| Formula | Symmetry | Method | Conduction-band density-of-states effective mass [m0] | Effective density of states in the conduction band at 300 K [cm⁻³] | Energy separation to the next conduction band of the same spin [eV] | Hole effective mass [m0] | Hole density-of-states effective mass [m0] | Valence band effective density of states Nv at 300 K [cm⁻³] |
|---|---|---|---|---|---|---|---|---|
| LiRhF5 | C2/c | r²SCAN | 14 | 1.3e+21 | 0.00 | 7.5 | 18 | 1.8e+21 |